DFT results

WPt6In (P4/mmm) was studied in r2SCAN, where its plasma frequency ω$_{p}$ equals 3.15 eV, its Fermi-surface rms average of v$_{F}$ equals 3.54 ×10⁵ m/s, its ρ$_{0}$ × λ equals 19.5 ×10⁻¹⁶ Ω m², its ω$_{p}$,min equals 2.57 eV, its maximum Drude plasma frequency equals 3.41 eV and its ρλ product along the best axis equals 16.9 ×10⁻¹⁶ Ω m².
La$_{6}$GeSe$_{2}$S$_{3}$ (C2/m, monoclinic) was studied in r2SCAN+rVV10, where its interband contribution to ε$_{2}$ at 3 eV equals 4.5 and its interband contribution to ε$_{2}$ at 5 eV equals 6.3.
(ZrO$_{2}$)$_{0.529}$(Al$_{2}$O$_{3}$)$_{0.191}$(Nb$_{2}$O$_{5}$)$_{0.169}$(Y$_{2}$O$_{3}$)$_{0.11}$ glass was studied in r2SCAN+rVV10 (remark: a learned potential made the glass), where its density ρ equals 4.85 g/cm^3.
InAgLa$_{2}$S$_{5}$ (Cmc2$_{1}$, orthorhombic) was studied in r2SCAN, where its highest polar longitudinal optical phonon frequency equals 342 cm^-1.
a film of TiN(100) [Fm$\bar{3}$m] on CsHgF$_{3}$(100) [Pm$\bar{3}$m] was studied in r2SCAN+rVV10 with HSE06 band edges (remark: this method failed a lab check: a barrier's change between two metals on one substrate), where its Schottky barrier to the conduction band equals 1.05 eV and its Schottky barrier to the valence band equals 1.28 eV.
Within r2SCAN with spin–orbit coupling, free carriers (electrons) in ordered SrHf$_{0.75}$Zr$_{0.25}$O$_{3}$ (P$\bar{1}$, triclinic) is found to have a largest ratio of power factor to scattering time at room temperature with a thermopower of at least 100 μV/K in magnitude of 8.9 ×10¹⁰ W/(m K² s).
Within PBEsol, Sn$_{2}$CaSb (P4/mmm, tetragonal) is found to have a lowest optical phonon frequency at Γ (imaginary shown as negative) of 56.92 cm^-1.
Within r2SCAN with HSE06 band edges, Mg incorporated on the Al sublattice ($\mathrm{Mg_{Al}}$) in AlLi$_{3}$N$_{2}$ (Ia$\bar{3}$, cubic) (remark: further charges may be stable) is found to have an ε(0/-1) − E$_{v}$ of 0.97 eV and an E$_{c}$ − ε(0/-1) of 3.18 eV.
The (001) face of ZnCo$_{2}$Si (P4/mmm, tetragonal) (nonmagnetic calculation) was studied in PBEsol, where its work function φ equals 4.16 eV.
Within PBEsol, Nb$_{2}$YBa$_{3}$O$_{9}$ (P$\bar{3}$m1, trigonal) is found to have a unit cell dimension a of 5.880 Å and a lattice constant c of 7.219 Å.
Within r2SCAN, the Mössbauer hyperfine parameters of 193Ir in AlIrTi (P6$_{3}$/mmc, hexagonal) is found to have an Ir Mössbauer isomer shift with respect to iridium metal of 1.04 mm/s.
Within HSE06 with spin–orbit coupling, BiI$_{3}$ (P$\bar{3}$1m, trigonal) is found to have an undoped electrical conductivity over relaxation time along the a axis at 900 K of 0.00056 ×10¹⁸ per Ω m s and an intrinsic c-axis conductivity per unit relaxation time (σ$_{c}$/τ) at T = 900 K of 0.00031 ×10¹⁸ per Ω m s.
RuFe (P4/mmm, tetragonal) was studied in r2SCAN, where its DOS(E$_{F}$) equals 0.72 per eV per atom.
Within r2SCAN shifted to the HSE06 gap, BiAsO$_{4}$ (Pmn2$_{1}$, orthorhombic) is found to have a refractive index for 589 nm light polarised parallel to the a-axis of 2.09, a RI at 589 nm (along b) of 2.11 and a c-axis refractive index at 589 nm of 2.11. Experimentally, BiAsO4 (tetrarooseveltite, scheelite type, I41/a) has a refractive index of 2.2 (at 589 nm, mean index). Experimentally, BiAsO4 (β, I41/a) has a refractive index of 2.2 (at 589 nm, only one index listed).
Within r2SCAN+rVV10 with HSE06 band edges, Ta(110) on Zr-ended SrZrO3(101) (orthorhombic perovskite structure) is found to have a Schottky barrier to the conduction band of 1.50 eV.
Holes in Rb6AlSb3 (P21/m) was studied in HSE06 with spin–orbit coupling, where its Seebeck coefficient at room temperature and a carrier concentration of 1e+18 cm⁻³ equals 538 μV/K, its Seebeck coefficient at room temperature and a carrier concentration of 1e+19 cm⁻³ equals 341 μV/K and its Seebeck coefficient at room temperature and a carrier concentration of 1e+20 cm⁻³ equals 156 μV/K.
Within r2SCAN, GaCdCsCl$_{6}$ (P312, trigonal) is found to have an effective mass of electrons of 0.80 m_e.
The 193Ir Mössbauer spectrum of IrGe2 (Cmce) was studied in r2SCAN, where its Ir Mössbauer isomer shift with respect to iridium metal equals 0.00 mm/s.
CoSrSeO$_{6}$ (C2, monoclinic) was studied in r2SCAN+U, where its average volume per atom equals 12.3 Å³/atom.
Ti$_{4}$GaC$_{2}$Bi (P$\bar{6}$m2, hexagonal) was studied in r2SCAN, where its interband contribution to ε$_{2}$ at 3 eV equals 14 and its interband contribution to ε$_{2}$ at 5 eV equals 12.
The (100) face of TaYGe (P4/nmm, tetragonal) (4.0 Å thick layer) was studied in LDA, where its density of electronic states g(E) within roughly 0.2 eV on either side of the Fermi level equals 1.211 states/eV per atom.
Co$_{3}$NiCa$_{4}$Si$_{8}$O$_{24}$ (P1, triclinic) was studied in r2SCAN, where its net spin moment equals 0.00 μB per atom.
MnZn$_{2}$CuS$_{4}$ (I$\bar{4}$2m, tetragonal) (absolute temperature 300 K) was studied in r2SCAN (remark: metallic, and in good metals electrons carry most of the heat; the lattice part leaves out scattering by electrons, so may be too high), where its κ$_{ph}$ equals 15 W/m·K, its phonon thermal conductivity of the isotopically pure crystal equals 16 W/m·K, its lattice thermal conductivity κ$_{L}$ for 100 nm grains equals 6.0 W/m·K, its phonon thermal diffusivity equals 7.8 mm²/s, its isochoric volumetric heat capacity equals 1.95 MJ/(m³ K) and its anharmonic phonon linewidth as a percentage of phonon frequency (weighted by heat capacity) equals 1.9.
InMgRbBr$_{6}$ (P312, trigonal) was studied in HSE06, where its average volume per atom equals 36.3 Å³/atom.
CmPd3 (Pm-3m) was studied in r2SCAN, where its DOS(E$_{F}$) equals 0.25 per eV per atom.
Ga$_{3}$Ta$_{5}$ (I4/mcm, tetragonal) (+0.8% (110) biaxial strain) was studied in PET-MAD-S 1.6 (machine-learned potential), where its E(ε) − E(0) equals 2.066 meV per atom and its avg. in-plane stress (+ = tension) equals 2.471 GPa.
Within r2SCAN+rVV10, Au$_{2}$P$_{2}$Se$_{6}$ (C2/m, monoclinic) is found to have a plasma frequency ω$_{p}$ of 1.27 eV, a Fermi-surface rms average of v$_{F}$ of 2.45 ×10⁵ m/s, a ρ$_{0}$ × λ of 88.6 ×10⁻¹⁶ Ω m², an ω$_{p}$,min of 0.61 eV, a maximum Drude plasma frequency of 1.98 eV and a ρλ product along the best axis of 44.6 ×10⁻¹⁶ Ω m².
Within r2SCAN, Cd$_{2}$Ca$_{3}$O$_{5}$ (C2/m, monoclinic) is found to have a nearest-neighbour bond length d(Cd–O) of 2.35 Å and a nearest-neighbour bond length d(Ca–O) of 2.36 Å.
Within r2SCAN+rVV10, SrGa2Te2Se2 (Cccm) is found to have a calculated smallest direct gap of 1.39 eV and a calculated band gap including spin-orbit coupling of 1.24 eV.
I4/mmm In(001) on P-31m CaSb2O6(10-12) was studied in r2SCAN+rVV10 (remark: this method failed a lab check: work of separation), where its W$_{sep}$ equals 1.23 J m⁻².
Within r2SCAN, ReMnSr$_{2}$N$_{4}$ (Pmmn, orthorhombic) is found to have an electric field gradient V$_{zz}$ at Sr of 6.69 ×10²¹ V/m², a η$_{Q}$(Sr) of 0.91, an absolute value of the nuclear quadrupole coupling constant of strontium of 49.3 MHz, a highest zero-field quadrupole resonance frequency of the Sr nuclei of 7.64 MHz, an electric field gradient V$_{zz}$ at Mn of -1.21 ×10²¹ V/m² and a η$_{Q}$(Mn) of 0.78.
Within CHGNet 0.3.0 (machine-learned potential), Cs2MoOBr5 (I4mm) (-3% biaxial strain in the (001) plane) (remark: without LO-TO splitting) is found to have a highest phonon wavenumber at q = 0 (without LO–TO splitting) of 832 cm^-1.